DFT-r2SCAN predicts that GaRhV [P-62m, #189] (remark: The state that began with all its spins parallel has lost its moments, and lies 46 meV per spin above this order in r2SCAN, which is far less than parallel spins do in the model. So its spins don't follow the model, and none of these values can be relied on) has a Curie Weiss temperature of -671 K.

DFT-r2SCAN predicts that PtSr4N [C2/c, #15] has an elastic constant (C11) of 66.2 GPa, an elastic constant (C12) of 18.9 GPa, an elastic constant (C13) of 36.1 GPa, an elastic constant (C22) of 50.2 GPa, an elastic constant (C23) of 15.6 GPa and an elastic constant (C33) of 62.0 GPa.

DFT-HSE06 gives Pu2Cl3F2 [C2/m, #12] a calculated band gap of 0.4 eV.

DFT-r2SCAN gives MnNa3H8 [I-42m, #121] a bulk modulus of 39 GPa.

derived from AMSET without the carriers' screening of phonons (r²SCAN's bands fitted to HSE06's, with spin-orbit coupling), and from the phonons' Boltzmann equation (r²SCAN+rVV10) gives CuLiAsP3 [P2_1, #4] (temperature: 300) a peak figure of merit with holes at 600 K for the lattice scaled from 300 K of 1.16.

DFT-r2SCAN predicts that the (10-10) surface of GdCd3 [P63/mmc] (11.4 Å film) (remark: doubtful) has a density of states within about 0.2 eV of the Fermi level of 0.601 states/eV per atom.

PET-OMat-S+D3(BJ) (machine-learned potential) predicts that wurtzite ZnS [P63mc] has a lowest optical phonon at the zone centre (negative if imaginary) of 69.36 cm⁻¹.

DFT-r2SCAN predicts that Ti3Co4Sn [P4/mmm] has a shear modulus of 94.1 GPa, a Young's modulus of 237 GPa, a Poisson ratio of 0.26, a density of 7.55 g/cm³, a hydrostatic bulk modulus of 165 GPa and a universal anisotropy index of 0.12.

PET-OMAD-S (machine-learned potential) gives BaPdAlSi2 [I4mm] a lowest optical phonon at the zone centre (negative if imaginary) of 85.77 cm⁻¹.

DFT-r2SCAN predicts that NH4Ge3O8B [P-1, #2] has a quadrupole coupling size (B) of 0.232 MHz and a highest NQR line (B) of 0.132 MHz.

DFT-r2SCAN gives GaZn3O4 [I-42m, #121] a daylight through a 10 nm film of 98 %, a width of hyperbolic range of 0.00 eV and a mean interband ε2 from 800 to 2500 nm of 0.09.

AM05 gives Sr4Al5Ga [Amm2] a calculated band gap of 0.0 eV.

DFT-r2SCAN gives olivine-type ScLiSiO4 a highest phonon frequency of 1085 cm-1, a highest longitudinal phonon frequency at gamma of 1085 cm-1, a mean phonon frequency of 448 cm-1, a Debye temperature of the mean phonon frequency of 859 K, a widest phonon gap of 141 cm-1 and a zero point energy of 83.2 meV/atom.

DFT-r2SCAN gives Pd4YGe12 [Im-3, #204] a volume of 19 Å³ per atom.

SG4 gives LuCuSb2 [P4/nmm] a volume of 21 Å³ per atom.

r²SCAN+rVV10 gives Ba2SrPd [Immm] a volume of 47 Å³ per atom.

r²SCAN+U gives NiLuF6 [C2/m, #12] a site moments (Ni) of 0.93 μB.

DFT-r2SCAN predicts that ordered Hf2In0.5Al0.5 [P-6m2, #187] (in the Sc4InAl lattice) has a resistivity times mean free path, ρλ (along c) of 12.22 10⁻¹⁶ Ω m².

DFT-r2SCAN predicts that Zn2CaRb2Si2H10 [P-1, #2] has an energy of formation of -0.2 eV per atom.

r²SCAN+U predicts that ZnCoTe3O8 [C2] has a volume of 15 Å³ per atom.

DFT-r2SCAN predicts that PdLa2Ca [Cmcm, #63] has a resistivity times mean free path along worst axis of 34.8 ×10⁻¹⁶ Ω m² and a spin polarisation of current of 3 %.

r²SCAN+rVV10 gives CoWTi2 [P4/mmm, #123] (partner: MgO(001)) a work of adhesion to MgO(001) by r2SCAN+rVV10 of 2.50 J/m².

DFT-r2SCAN gives Sc2ZrIr3 [P4/mmm] an energy of formation of -1.0 eV per atom.

DFT-r2SCAN gives Ti6GeC3 [P2_1/m, #11] a volume of 13 Å³ per atom.